Calculated properties

AgBr8Co2Cs3 [P-3m1] was studied in r2SCAN+U+rVV10, where its distance to the convex hull equals 31 meV/atom and its D_calc equals 4.29 g/cc.